With DFT (r2SCAN), we obtain for Ba4LuRe2O12 (R-3m, No. 166) a volume of 14 Å³ per atom.
With DFT (r2SCAN), we obtain for LaAu2Zn2 (I4/mmm) a nearest neighbours (Au–Zn) of 2.63 Å and a nearest neighbours (La–Au) of 3.26 Å.
Calculations on Y4GaPS2 (P2/m, No. 10) with DFT (r2SCAN) yield a bulk modulus of 80 GPa.
Calculations on Fe3Co4Ge2 (P-3m1) with DFT (r2SCAN) (remark: metallic, and in good metals electrons carry most of the heat) yield an electronic thermal conductivity by Wiedemann Franz at 300 K (PBEsol) of 81 W/(m K), a bulk over shear modulus of 1.92, a longitudinal sound speed of 5.89 km/s, a transverse sound speed of 3.27 km/s, a mean sound speed of 3.64 km/s, a Debye temperature of 479 K and a minimum lattice thermal conductivity of 1.3 W/(m K).
Calculations on U2CoPtGe (Pmc2_1, No. 26) with PET-OMat-S (machine-learned potential) yield a formation energy of -0.4 eV per atom.
Calculations on Cs2U3OsO12 (R-3m, No. 166) with DFT (r2SCAN) yield a mean Bader charge (Cs) of 0.92 e, a mean Bader charge (U) of 2.97 e, a mean Bader charge (Os) of 2.50 e and a mean Bader charge (O) of -1.10 e.
With r2SCAN shifted to the HSE06 gap, we obtain for Ti3Ni4Sb4 (I-42m, No. 121) a refractive index at long wavelengths of 4.36, an electronic permittivity of 19.0, a refractive index at 589 nm of 5.02, a birefringence at long wavelengths of 0.031, a birefringence at 589 nm of 0.889 and an onset of direct absorption at 1 per μm of 1.31 eV.
With DFT (r2SCAN), we obtain for Ni3PtSi4 (Pmm2, No. 25) a permittivity at 633 nm (ε1) of 4.5 and a permittivity at 633 nm (ε2) of 24.
With hybrid DFT (HSE06), we obtain for As_Ti in hexagonal titanium diboride (substitution level 1/8) a density of states within about 0.4 eV of the Fermi level of 0.119 states/eV per atom.
Calculations on Co2Mn3Fe(PO4)6 (P1, No. 1) with r2SCAN+U yield an electron density of states mass of 1.6 m_e, an effective density of conduction states at 300 K of 5.2e+19 per cm³, a distance to the next conduction band of its spin of 0.38 eV, a distance to the conduction bottom of the other spin of 0.37 eV, a hole mass of 3.6 m_e and a hole density of states mass of 2.7 m_e.
With r2SCAN+U, we obtain for Mg3VO4 (Cmmm) (at 600 K) a lattice thermal conductivity within one 100 nm grain (a) of 9.7 W/(m K), a lattice thermal conductivity within one 100 nm grain (b) of 8.2 W/(m K) and a lattice thermal conductivity within one 100 nm grain (c) of 11 W/(m K).
With r2SCAN shifted to the HSE06 gap, we obtain for Cd2SiF8 (C2/m) an onset of direct absorption at 1 per μm of 6.93 eV, a calculated onset above band gap of 0.79 eV, an onset of direct absorption at 10 per μm of 7.57 eV, a direct absorption at 589 nm of 0.00 per μm and an efficiency of an ideal solar cell 0.5 μm thick by direct absorption of 0.0 %.
Calculations on Zr2MnCoIr2Al2 (P-4m2, No. 115) with DFT (r2SCAN) yield a bulk modulus of 169 GPa.
With optB88-vdW, we obtain for C_N (site 1 of 3) in Ga2AlN3 (P-4m2, No. 115) (substitution level 1/24) (remark: doubtful) a net spin moment of the cell of 0.334 μB and a largest spin moment on one atom of 0.090 μB.
With DFT (r2SCAN), we obtain for FeRu5Al4 (P4/mmm) (remark: metallic, and in good metals electrons carry most of the heat) a bulk over shear modulus of 1.87, a longitudinal sound speed of 6.75 km/s, a transverse sound speed of 3.77 km/s, a mean sound speed of 4.20 km/s, a Debye temperature of 529 K and a minimum lattice thermal conductivity of 1.4 W/(m K).
Calculations on V2CGe (P63/mmc) (at 9 GPa) with DFT-LDA yield a volume of 11 Å³ per atom.
With DFT (PBEsol), we obtain for InGaBAs3 (Cm) a lowest optical phonon at the zone centre (negative if imaginary) of 55.90 cm⁻¹.
With DFT (r2SCAN), we obtain for ordered Ta0.5Nb2.5Pt (P-4m2, No. 115) a states at the Fermi level per eV per atom of its element (Ta 5d) of 0.91, a states at the Fermi level per eV per atom of its element (Nb 4d) of 1.36 and a states at the Fermi level per eV per atom of its element (Pt 5d) of 0.62.
With r2SCAN with HSE06 band edges, we obtain for K_Ba in yavapaiite-type BaHf(PO4)2 (growth conditions giving the lowest defect formation energy) (remark: further charges may be stable) a formation energy with Fermi level in mid gap of -0.21 eV.
Calculations on zinc-blende gallium(III) nitride (temperature: 300) with hybrid DFT (HSE06) yield a lattice thermal conductivity in its best direction at 300 K by the Boltzmann equation in HSE06 of 226.32 W/(m K), a mean lattice thermal conductivity with one isotope of each element at 300 K by the Boltzmann equation in HSE06 of 326.27 W/(m K), a share of the heat-carrying phonons' scattering that is by four-phonon collisions at 300 K by the Boltzmann equation in HSE06 of 5.6 %, a free path beyond which half of the heat is carried at 300 K by the Boltzmann equation in HSE06 of 286.2 nm, a lattice thermal conductivity along a at 300 K by the Boltzmann equation in HSE06 of 226.32 W/(m K) and a lattice thermal conductivity along b at 300 K by the Boltzmann equation in HSE06 of 226.32 W/(m K). In the lab, GaN (P63mc) shows a thermal conductivity of 2 W/(cm K), or 200 W/(m K) (single crystal, 1e+18 carriers per cm³, in the basal plane, 298 K, n-type, laser flash).
With r2SCAN+rVV10 shifted to the HSE06 gap, we obtain for KSnH (P2_1/m, No. 11) a calculated onset above band gap of 0.03 eV, an onset of direct absorption at 10 per μm of 1.65 eV and an efficiency of an ideal solar cell 0.5 μm thick by direct absorption of 27.7 %.
Calculations on LuBiCd2O6 (R-3, No. 148) with DFT (r2SCAN) yield an energy above hull of 14 meV/atom, a cohesive energy of 4.39 eV/atom, a density of 8.59 g/cm³ and a formation energy with spin-orbit coupling of -1.758 eV/atom.
Calculations on KO (110)/CuInSe2 (110) with r2SCAN+rVV10 yield a work of separation of 0.723 J/m², a shortest distance across of 2.11 Å and an interface dipole of -2.15 eV.
With HSEsol, we obtain for NaAlGe (Pnma) a calculated least direct gap of 0.64 eV, a calculated band gap with spin-orbit coupling of 0.40 eV, a density of 3.43 g/cm³ and an energy above competing phases of 23 meV/atom.
With DFT (r2SCAN), we obtain for Al2Zr2O7 on a 4H-SiC substrate (remark: a learned potential made the glass) an insulator density of 4.207 g/cm³ and an insulator's optical permittivity of 3.596.
Calculations on the (1 1 0) Sc5Ge2Te2 surface (Cmce, No. 64) (top layer a half-occupied layer of Sc, then Sc and Ge) with DFT (r2SCAN) yield an outer atoms move out from slab middle (Sc) of -0.18 Å.
Calculations on NdBi2O4Cl (P4/mmm, No. 123) (for T = 600 K) with DFT (r2SCAN) yield a frequency below which heat is carried in 100 nm grains (50%) of 67 cm-1 and a frequency below which heat is carried in 100 nm grains (90%) of 337 cm-1.
With DFT (r2SCAN), we obtain for Ti2FeNiPt2Ga2 (P-4m2, No. 115) a states at the Fermi level per eV per atom of its element (Ti 3d) of 0.65, a states at the Fermi level per eV per atom of its element (Fe 3d) of 0.56, a states at the Fermi level per eV per atom of its element (Ni 3d) of 0.70, a states at the Fermi level per eV per atom of its element (Pt 5d) of 0.25, a states at the Fermi level per eV per atom of its element (Ga 4s) of 0.027 and a states at the Fermi level per eV per atom of its element (Ga 4p) of 0.23.
With DFT (r2SCAN), we obtain for K3SbO3 (P2_13, No. 198) an isochoric specific heat at 298 K of 0.534 J/(g K).
Calculations on PdAu6Sn (Amm2, No. 38) with DFT (r2SCAN) yield a states at the Fermi level of 0.35 per eV per atom.
Calculations on MnGa2 (P4/mmm, No. 123) with DFT (r2SCAN) yield a mean interband ε2 from 800 to 2500 nm of 13.
With r2SCAN+rVV10, we obtain for Pt (110)/rhombohedral LaAlO3 (10-14), fit 2 a shortest distance across of 1.99 Å and an interface dipole of 0.879 eV.